rev-vdW-DF2 gives RbTaCl₆ (C2/c, monoclinic) a ρ of 3.67 g/cm3 and a formation energy with respect to competing phases of -73 meV/atom. r2SCAN gives Sc₂RuIr (Fm3̄m, cubic) a ρ of 9.71 g/cm3, a formation energy with respect to competing phases of -11 meV/atom, a cohesive energy of the solid of 6.26 eV atom⁻¹ and a N(EF) of 0.46 per eV per atom. r²SCAN+U gives VBrF (I4₁md, tetragonal) a ρ of 4.02 g/cm3 and a formation energy with respect to competing phases of 161 meV/atom. r²SCAN+rVV10 predicts that NaAlTe₂ (I4/mcm, tetragonal) has a ρ of 4.42 g/cm3, a formation energy with respect to competing phases of -5 meV/atom and a cohesive energy of the solid of 3.28 eV atom⁻¹. r²SCAN+U gives Mg₂Ni₃O₈ (P2/m, monoclinic) a ρ of 4.39 g/cm3. r²SCAN+rVV10 gives NiI₂Br₂ (C2/m, monoclinic) a ρ of 5.50 g/cm3, a formation energy with respect to competing phases of 102 meV/atom and a cohesive energy of the solid of 2.47 eV atom⁻¹. r²SCAN+rVV10 gives BaSrYSbO₆ (F4̄3m, cubic) a ρ of 6.07 g/cm3, a formation energy with respect to competing phases of 28 meV/atom and a cohesive energy of the solid of 5.84 eV atom⁻¹. r2SCAN gives RbPd2Sb2 (C2/m) a ρ of 6.27 g/cm3, a formation energy with respect to competing phases of -19 meV/atom, a cohesive energy of the solid of 3.35 eV atom⁻¹ and a N(EF) of 0.28 per eV per atom. r²SCAN+rVV10 gives InGeSbSe4 (R3m) a ρ of 5.93 g/cm3 and a cohesive energy of the solid of 3.29 eV atom⁻¹. r2SCAN predicts that TiCoSi (Pnma, orthorhombic) (non-spin-polarized) has a ρ of 5.84 g/cm3, a cohesive energy of the solid of 5.45 eV atom⁻¹ and a N(EF) of 0.78 per eV per atom. r²SCAN+U predicts that CaFe₂O₄ (Cmcm, orthorhombic) has a ρ of 4.78 g/cm3 and a formation energy with respect to competing phases of 12 meV/atom. Measurements on CaFe2O4 (Pnma) find a density of 4.68 g/cm³. r2SCAN gives NdOs₂BeB (F222, orthorhombic) a ρ of 11.38 g/cm3 and a N(EF) of 0.669 per eV per atom. PBEsol gives ThRuGe₂ (Pnma, orthorhombic) a ρ of 10.31 g/cm3 and a N(EF) of 0.31 per eV per atom. r²SCAN+rVV10 gives RbRh₄As₄ (I4/m, tetragonal) a ρ of 7.05 g/cm3, a cohesive energy of the solid of 4.47 eV atom⁻¹ and a N(EF) of 0.557 per eV per atom. r2SCAN predicts that Yb₃TlH (Pm3̄m, cubic) has a ρ of 10.59 g/cm3, a formation energy with respect to competing phases of 49 meV/atom, a cohesive energy of the solid of 2.53 eV atom⁻¹ and a N(EF) of 0.93 per eV per atom. PBE gives NdTeI (R-3m) a ρ of 4.96 g/cm3 and a formation energy with respect to competing phases of 115 meV/atom.